Crystal & Space group & Theory & Remark & Mixing enthalpy with respect to P-6m2 LaSF and P-6m2 LaSeF [meV per atom] \\
\hline
La$_4$SeS$_3$F$_4$ & #42 & r²SCAN+D3(BJ) & doubtful: it includes the strain energy of another functional's geometry & 4.816 \\